Simulation summary

HfZrS2Te2 (#164) / rVV10+SOC / computed band gap E_g: 0.00 eV
Nb5GaP2 (#140) / r²SCAN / hyperbolic spectral bandwidth Δ(ħω): 0.00 eV / ⟨ε_2^inter⟩ (800–2500 nm): 40
TiTaGe (#139) / PET-OMat-S (machine-learned potential) / compression modulus: 142 GPa
V2H (#141) / r²SCAN / lightness (L*): 79 / CIELAB a*: -1 / CIELAB b* (+ yellow, − blue): -1 / CIE 1976 a,b chroma: 2
corundum-type In2O3 (#167) / HSE / computed direct band gap: 2.74 eV; vs experiment: In2O3 (Ia-3): band gap = 2.61 eV
TiNiCu2 (#11), under biaxial strain of +0.5% in the (001) plane / GGA-PBEsol / cell volume per atom: 12.3 Å^3/atom
KHfO(AsO4) (C2/c) / r²SCAN / energy above the convex hull: 35 meV/atom / atomisation energy per atom: 5.51 eV/atom / crystal density: 5.39 g/cm3 / heat of formation with spin-orbit effects included: -2.475 eV/atom
NbWO4F2 (#123) / r²SCAN / plasma energy (minimum over polarisation directions): 0.82 eV / second-highest principal plasma energy divided by the highest: 1 / flat-surface solar absorptance: 53 % / luminous transmittance in daylight (10 nm film): 98 % / plasmonic FOM (−Re ε/Im ε) at 633 nm: 0.00 / reflectance at 633 nm: 2 %
RaGa2As2O7 (#155) / r²SCAN / formation energy: -2.00 eV/atom
Eu2Co(SO4)2(TeO3)2 (#2) / r²SCAN / Eu magnetic moment: 6.35 Bohr magnetons
BaVSbO6 (#163) / r²SCAN / elastic shear modulus: 38.0 GPa / elastic modulus: 101 GPa / Poisson coefficient: 0.33 / crystal density: 5.04 g/cm3 / bulk modulus under hydrostatic loading: 88.3 GPa / universal elastic anisotropy index: 2.0
WPd6Al (P4/mmm) / r²SCAN / unscreened Drude plasma energy: 3.19 eV / minimum Drude plasma frequency over polarization directions: 2.59 eV / lowest volume plasmon energy E_p: 21.39 eV / solar absorptance α_s (opaque): 38 % / T_vis of a 10 nm film: 10 % / hyperbolic spectral bandwidth Δ(ħω): 0.00 eV
CsCaPuBr6 (#163) / r2SCAN+U / abs(C_Q) for Ca: 0.105 MHz / highest pure quadrupole resonance frequency of calcium: 0.023 MHz / principal component of the electric field gradient at the bromine site: -7.70 ×10²¹ V/m² / quadrupole asymmetry parameter for bromine: 0.80 / abs(C_Q) for Br: 57.4 MHz / highest pure quadrupole resonance frequency of bromine: 31.6 MHz
BiB2O4(OH) (P31) / r²SCAN / vibrational free energy at 50 K: 127 meV/atom / vibrational free energy at 100 K: 126 meV/atom / vibrational free energy at 200 K: 119 meV/atom / vibrational free energy at 298 K: 107 meV/atom / vibrational free energy at 600 K: 44 meV/atom / vibrational free energy at 1000 K: -87 meV/atom
V3MoO6 (#146) / r2SCAN+U+rVV10, with HSE06's ε∞ / maximum thickness-mode coupling k_t² for longitudinal bulk acoustic waves: 0.6 % / maximum longitudinal piezoelectric voltage coefficient: 12.3 mV m/N / maximum energy harvesting figure of merit e31,f²/ε: 0.2 GPa / max. thickness-shear k²: 0.5 %
NbO2 (#88), hole carriers / HSE06 + spin-orbit coupling / Seebeck coefficient S at T = 900 K and doping concentration 1e+18 cm⁻³: 389 μV K⁻¹ / Seebeck coefficient S at T = 900 K and doping concentration 1e+19 cm⁻³: 635 μV K⁻¹ / Seebeck coefficient S at T = 900 K and doping concentration 1e+20 cm⁻³: 444 μV K⁻¹ / Seebeck coefficient S at T = 900 K and doping concentration 1e+21 cm⁻³: 247 μV K⁻¹
Ca4Zn3Ge (#166) / r²SCAN / compression modulus: 40 GPa
LaPdSbO6 (#149) / r²SCAN / m_h (∥ ab): 6.4 m₀ / hole effective mass along c: 2.7 m₀
SrSe (#160) / r2SCAN + spin-orbit coupling / valence-band spin splitting: 0.00 meV / valence-band spin-splitting constant: 0.07 eV Å / spin-orbit-induced spin splitting in the conduction band: 0.00 meV
RuSn2 (I4/mcm), -1% biaxial strain in the (110) plane / HSE / wavenumber of the lowest-lying optical phonon at the Brillouin zone centre (negative if imaginary): 85.25 cm⁻¹
VTeSe (#12) / r2SCAN+rVV10 / net magnetic moment of the monolayer: 1.26 μB per formula unit / monolayer thickness excluding van der Waals radii: 3.23 Å / bulk interlayer spacing: 6.51 Å / shortest interatomic distance between layers: 3.60 Å
Co2Sb3 (#167) / r²SCAN / ω_p: 2.82 eV / RMS Fermi velocity: 3.42 ×10⁵ m/s / ρ_0 × λ: 23.1 ×10⁻¹⁶ Ω m² / ħω_p,min: 2.55 eV / largest principal value of ω_p: 2.94 eV / ρλ along the most favorable axis: 21.8 ×10⁻¹⁶ Ω m²
Sr3As4 (#43), O_As center, Wyckoff position 16b at (0.09, 0.33, 0.48), most favourable chemical potential limit for the defect / r2SCAN+rVV10 with HSE06 band edges (remark: further charges may be stable) / E_f(q = +1, E_F = E_VBM): 1.50 eV / E_f(q = -1, E_F = E_VBM): 2.29 eV
Cr2TaWN4 (#143) / PET-OMat-S (machine-learned potential) / formation energy: -0.51 eV/atom